We ran DFT-r2SCAN on MgB9N [No. 166] and found that its strongest Raman line is 1210 cm-1, its strongest Raman line percent of area is 48, its strongest Raman line efficiency is 2400 ×10⁻⁹ per cm per sr, its total Raman efficiency is 5100 ×10⁻⁹ per cm per sr and its mean electronic permittivity is 6.92.
We ran r2SCAN+rVV10 on the (210) surface of Y4CoPd3Sb4 [P-43m] and found that its work function is 3.7 eV.
We ran DFT-r2SCAN on Cu8Au2Ga [P-1] and found that its mean Bader basin volume (Cu) is 11.6 Å³, its mean Bader basin volume (Au) is 18.2 Å³ and its mean Bader basin volume (Ga) is 12.8 Å³.
We ran DFT-PBEsol on a (10-10)-oriented slab of RbVBr3 (approximately 13 Å thick) and found that its ionization potential is 2.6 eV.
We ran DFT-r2SCAN on Pt6Cu5Sn [No. 65] and found that its colour CIELAB (L*) is 79, its colour CIELAB (a*) is 3, its colour CIELAB (b*) is 1 and its colour CIELAB (C*) is 3.
When Hg-site Ag (site 2 of 4) in BeHg2Te3 [No. 156] (6.25% Ag-doped) is calculated with WC (remark: doubtful), the net spin moment of the cell is 0.449 μB and the largest spin moment on one atom is 0.030 μB.
We ran PBEsol on HSE06 bands+SOC on negative charge carriers (e⁻) in cinnabar-type HgO and found that its drift mobility at 300 K (a) is 8.7 cm²/(V s) and its drift mobility at 300 K (c) is 27 cm²/(V s).
When Sr2Si2O5(OH)2·H2O [Fdd2] is calculated with DFT-r2SCAN, the field gradient Vzz (Sr) is -5.10 ×10²¹ V/m², the field gradient's asymmetry (Sr) is 0.77, the quadrupole coupling size (Sr) is 37.6 MHz, the highest NQR line (Sr) is 5.96 MHz, the field gradient Vzz (Si) is -3.92 ×10²¹ V/m² and the field gradient's asymmetry (Si) is 0.64.
When hole transport in orthorhombic perovskite BiInO3 [No. 33] is calculated with r2SCAN+SOC, the Seebeck coefficient at 600 K (doping 1e+18 per cm³) is 819 μV/K, the Seebeck coefficient at 600 K (doping 1e+19 per cm³) is 620 μV/K, the Seebeck coefficient at 600 K (doping 1e+20 per cm³) is 422 μV/K and the Seebeck coefficient at 600 K (doping 1e+21 per cm³) is 223 μV/K.
When Hf2NbTe2 [I4/mmm] is calculated with r2SCAN+rVV10, the interband ε2 (3 eV) is 12 and the interband ε2 (5 eV) is 10.
We ran DFT-r2SCAN on the In-Si pair (In_Zn–Si_Zn) in ZnO and found that its binding energy (positive if they attract) (In_Zn(+1) + Si_Zn(+2) → In_Zn–Si_Zn(+3)) is -0.90 eV.
We ran PET-OMat-S+D3(BJ) (machine-learned potential) on ordered Ga0.2Al0.8As0.4Sb0.6 [No. 119] (biaxially strained by -1% in the (001) plane) and found that its volume is 26 Å³/atom.
We ran DFT-r2SCAN on LiRaBS3 [No. 14] and found that its volume is 23 Å³/atom.
When Ra2CeS4 [Pbam] is calculated with r2SCAN+rVV10 shifted to the HSE06 gap, the calculated onset above band gap is 0.18 eV, the onset of direct absorption at 10 per μm is 2.69 eV, the direct absorption at 589 nm is 0.00 per μm and the efficiency of an ideal solar cell 0.5 μm thick by direct absorption is 11.6 %.
When Ba2PdS3(101) [No. 71] (outermost layer Ba, subsurface S) is calculated with r2SCAN+rVV10, the work function is 3.2 eV.
We ran BEEF-vdW on Pt6Ag2B [No. 225] (remark: doubtful) and found that its density of states within about 0.2 eV of the Fermi level is 0.895 states/eV per atom.
When Ca4NF5 [No. 71] is calculated with DFT-r2SCAN, the mean Bader basin volume (Ca) is 12.1 Å³, the mean Bader basin volume (N) is 19.3 Å³ and the mean Bader basin volume (F) is 16.1 Å³.
We ran r2SCAN with HSE06 band edges on interstitial Zn in MgO [Fm-3m] (remark: further charges may be stable) and found that its transition level above valence band (+2/+1) is 5.37 eV, its transition level below conduction band (+2/+1) is 1.17 eV, its transition level above valence band (+1/0) is 5.62 eV and its transition level below conduction band (+1/0) is 0.92 eV.
When MgMn3(P2O7)2 [P21/c] is calculated with r2SCAN+U shifted to the HSE06 gap, the onset of direct absorption at 1 per μm is 5.66 eV, the calculated onset above band gap is 0.68 eV, the onset of direct absorption at 10 per μm is 7.55 eV, the direct absorption at 589 nm is 0.00 per μm and the efficiency of an ideal solar cell 0.5 μm thick by direct absorption is 0.0 %.
We ran r2SCAN+rVV10 on CaYRh [No. 107] and found that its site moments (Rh) is 0.08 μB.
When GeH on PtTeSe is calculated with r2SCAN+rVV10, the binding energy is 9.08 meV/Å², the spacing is 2.681 Å and the interface dipole is -0.07 eV.
When Fe9Ni2Pt5 [P4/mmm] (double counting: fixed, kelvin: 600) is calculated with r2SCAN+DMFT at 600 K with a fixed double counting, paramagnetic, the paramagnet's gap by DMFT is 0.0 eV and the paramagnet's largest lasting local moment along one axis by DMFT is 2.31 μB.
We ran DFT-r2SCAN on KO3 [I4/mcm] and found that its bulk modulus is 22 GPa.
When Ca2YW2O8(AsO4) (I41/a) is measured, the density is 5.95 g/cm³ (paraniite-(Y), single crystal, calculated from X-ray cell). We ran DFT-r2SCAN on Ca2YW2O8(AsO4) [No. 88] and found that its energy above hull is 0.0 meV/atom, its cohesive energy is 6.19 eV/atom, its density is 5.94 g/cm³ and its formation energy with spin-orbit coupling is -2.788 eV/atom.
When HfPdBi [P-62m] is calculated with DFT-PBEsol, the volume is 20 Å³/atom.
When D019 Fe3Sn (biaxially strained by +2.4% in the (0001) plane) is calculated with MACE-MPA-0 (machine-learned potential), the energy relative to the unstrained cell is 7.899 meV/atom and the mean in-plane stress, positive in tension is 3.512 GPa.
When AlB2N2As [No. 42] is calculated with TASK, the electron effective mass is 0.56 m_e.
We ran r2SCAN shifted to the HSE06 gap on CaB6O10 [No. 14] and found that its refractive index at 589 nm (at 10° from a) is 1.58, its refractive index at 589 nm (along b) is 1.59 and its refractive index at 589 nm (at 37° from c) is 1.62.
When Te vacancy in BaTeS3 [Pnma] is calculated with DFT-HSE06, the transition level above valence band (-2/-4) is 2.28 eV and the transition level below conduction band (-2/-4) is 0.40 eV.
When TaNi2Se2S [No. 11] is calculated with r2SCAN+rVV10, the colour CIELAB (L*) is 68, the colour CIELAB (a*) is 1, the colour CIELAB (b*) is -2 and the colour CIELAB (C*) is 2.
In experiments on Tl2Te (C2/c), the cohesive energy is 2.22 eV per atom (heats of formation) and the formation enthalpy is -92 kJ/mol (298 K). When Tl2Te [No. 15] is calculated with r2SCAN+rVV10, the energy above hull is 0.0 meV/atom, the cohesive energy is 2.75 eV/atom, the density is 8.96 g/cm³ and the formation energy with spin-orbit coupling is -0.282 eV/atom.
When Sc6BiP2S3 [C2/m] is calculated with DFT-r2SCAN, the volume is 20 Å³/atom.